First-principles data

We ran r2SCAN on intermetallic Pt2Ni3Pb4 in No. 156 (at a pressure of 3 GPa) and found that its density of states within about 0.2 eV of the Fermi energy is 0.485 states/eV per atom.
When NiAuSn in I4/mmm (+0.75% uniaxial strain along [100]) is calculated with HISS+SOC, the density of states within about 0.2 eV of the Fermi energy is 0.402 states/eV per atom.
We ran PBEsol on SrNiCu2 in R3m and found that its density of states within about 0.2 eV of the Fermi energy is 0.464 states/eV per atom, its Fermi velocity averaged over the Fermi surface is 5.320 10⁵ m/s, its modulus of rigidity (Hill average) is 31.03 GPa, its Hill-averaged Young's modulus is 80.96 GPa, its elastic stiffness constant C11 is 169.6 GPa and its elastic stiffness constant C12 is 61.01 GPa.
When sodium uranium oxide (NaUO4) in No. 166 is calculated with PBEsol, the density of states within about 0.2 eV of the Fermi energy is 0.388 states/eV per atom.
We ran LDA on strontium chromium oxide (SrCrO2) in No. 123 (remark: not the ground state) and found that its density of states within about 0.2 eV of the Fermi energy is 0.873 states/eV per atom, its Fermi velocity averaged over the Fermi surface is 2.090 10⁵ m/s, its spin polarization ratio near the Fermi energy is 49.21 % and its maximum site-projected spin moment is 2.191 μ_B.
When marcasite-type NiSe2 in Pnnm is calculated with PBEsol, the density of states within about 0.2 eV of the Fermi energy is 0.591 states/eV per atom.
We ran OFR2 on intermetallic Ti2Ag2InGa in No. 187 and found that its density of states within about 0.2 eV of the Fermi energy is 0.924 states/eV per atom.
We ran r²SCAN-L on intermetallic MoNi2 in No. 227 and found that its density of states within about 0.2 eV of the Fermi energy is 1.321 states/eV per atom.
We ran r2SCAN on a slab cut parallel to the (110) plane of lanthanum monoxide (LaO) (around 10 Å in thickness) and found that its density of states within about 0.2 eV of the Fermi energy is 0.664 states/eV per atom.
When RhPdZn2 in P4/mmm is calculated with MS-B86bl, the density of states within about 0.2 eV of the Fermi energy is 0.243 states/eV per atom.
When discandium carbide (Sc2C) in No. 164 (biaxially strained by -1% in the (0001) plane) is calculated with MS-PBEl, the density of states within about 0.2 eV of the Fermi energy is 0.750 states/eV per atom, the Fermi velocity averaged over the Fermi surface is 2.200 10⁵ m/s, the strain energy is 2.853 meV per atom and the average in-plane stress (tensile positive) is -2.316 GPa.
We ran PBEsol on intermetallic MoCd6 in No. 225 (remark: doubtful) and found that its density of states within about 0.2 eV of the Fermi energy is 0.688 states/eV per atom, its spin polarization ratio near the Fermi energy is -17.22 % and its maximum site-projected spin moment is 0.124 μ_B.
When intermetallic Pd3Ga2 in No. 164 is calculated with PBEsol, the density of states within about 0.2 eV of the Fermi energy is 0.496 states/eV per atom.
When bcc metallic silver (+2.4% axial strain in the [001] direction) is calculated with SCC-DFTB (tight binding), the density of states within about 0.2 eV of the Fermi energy is 0.348 states/eV per atom, the Fermi velocity averaged over the Fermi surface is 11.53 10⁵ m/s, the strain energy is -1.735 meV per atom and the σ (uniaxial, tension positive) is -0.571 GPa.
We ran PBEsol on Ni2CuIn4 in I4/mmm (remark: doubtful) and found that its density of states within about 0.2 eV of the Fermi energy is 0.380 states/eV per atom.
When intermetallic SrPd2Al(010) surface in No. 59 (film thickness 3.4 Å) is calculated with PBEsol (remark: doubtful), the density of states within about 0.2 eV of the Fermi energy is 1.348 states/eV per atom.
We ran r²SCAN+SOC on intermetallic Ta5Nb4 in No. 69 (-1.5% axial strain in the [010] direction) and found that its density of states within about 0.2 eV of the Fermi energy is 1.298 states/eV per atom.
We ran LAK on MnNi6Ga in P4/mmm (-2.4% uniaxial strain along [001]) and found that its density of states within about 0.2 eV of the Fermi energy is 0.418 states/eV per atom, its spin polarization ratio near the Fermi energy is -27.04 % and its maximum site-projected spin moment is 3.712 μ_B.
When the (100) surface plane of barium zinc germanide (BaZnGe3) in No. 107 (film thickness 7.1 Å) is calculated with r2SCAN (remark: doubtful), the density of states within about 0.2 eV of the Fermi energy is 0.291 states/eV per atom.
We ran optB88-vdW on intermetallic Pd2CuSn4 in No. 166 (biaxially strained by +3% in the (11-20) plane) and found that its density of states within about 0.2 eV of the Fermi energy is 0.393 states/eV per atom.
When the (100) surface plane of barium gold silver germanide (BaAuAgGe2) in No. 119 (film thickness 4.6 Å) is calculated with PBEsol, the density of states within about 0.2 eV of the Fermi energy is 0.637 states/eV per atom.
We ran AM05 on intermetallic Ta3Nb2Au in No. 123 and found that its density of states within about 0.2 eV of the Fermi energy is 0.908 states/eV per atom.
We ran HSE06 on CoAgAl in P3m1 and found that its density of states within about 0.2 eV of the Fermi energy is 0.249 states/eV per atom, its spin polarization ratio near the Fermi energy is 10.63 % and its maximum site-projected spin moment is 2.368 μ_B.
When zirconium chromium nitride (Zr2CrN) in No. 166 is calculated with r2SCAN, the density of states within about 0.2 eV of the Fermi energy is 0.587 states/eV per atom, the Fermi velocity averaged over the Fermi surface is 3.578 10⁵ m/s, the spin polarization ratio near the Fermi energy is 15.99 % and the maximum site-projected spin moment is 4.013 μ_B.
We ran optB86b-vdW on intermetallic Ni4AgAl5(101) surface in No. 123 (film thickness 11.3 Å) and found that its density of states within about 0.2 eV of the Fermi energy is 0.448 states/eV per atom.
We ran HSE06 on intermetallic HfRuPdGa(100) surface in No. 119 (film thickness 8.4 Å) and found that its density of states within about 0.2 eV of the Fermi energy is 0.389 states/eV per atom.
We ran optPBE-vdW on intermetallic FeCoNi5 in No. 160 and found that its density of states within about 0.2 eV of the Fermi energy is 1.157 states/eV per atom, its spin polarization ratio near the Fermi energy is -68.24 % and its maximum site-projected spin moment is 2.408 μ_B.
We ran HSE06 on yttrium rhodium phosphide (YRh3P) in No. 107 and found that its density of states within about 0.2 eV of the Fermi energy is 0.353 states/eV per atom, its modulus of rigidity (Hill average) is 45.12 GPa, its Hill-averaged Young's modulus is 124.8 GPa, its elastic stiffness constant C11 is 229.3 GPa, its elastic stiffness constant C12 is 121.9 GPa and its elastic stiffness constant C13 is 172.6 GPa.
When intermetallic TiRh4Al5(110) surface in No. 123 (film thickness 8.3 Å) is calculated with HSE06, the density of states within about 0.2 eV of the Fermi energy is 0.337 states/eV per atom.
When platinum selenide (Pt2Se3) in No. 166 (biaxially strained by -1% in the (0001) plane) is calculated with GFN1-xTB (tight binding), the density of states within about 0.2 eV of the Fermi energy is 0.310 states/eV per atom.
When intermetallic Sc3Ir2Cu in No. 65 is calculated with HSE12, the density of states within about 0.2 eV of the Fermi energy is 0.409 states/eV per atom.
We ran PBEsol on Sc2CH2 in P-3m1 (+1% biaxial strain in the (0001) plane, other dimensions held) and found that its density of states within about 0.2 eV of the Fermi energy is 0.148 states/eV per atom, its strain energy is 2.120 meV per atom and its average in-plane stress (tensile positive) is 3.149 GPa.